crystal; space group; case; theory; result
tetragonal Cd5TeS4; I-4m2, tetragonal; -; r2SCAN+rVV10; "E_above_hull 23 meV per atom; cohesive energy per atom 2.85 eV per atom; theoretical density 5.08 g cm⁻³; DFT+SOC formation energy -0.706 eV per atom"
monoclinic CoAu2CuSn4; P2/m, monoclinic; Cd_Cu center, 1 in 4; HISS; density of states within about 0.4 eV of the Fermi energy 0.324 states/eV per atom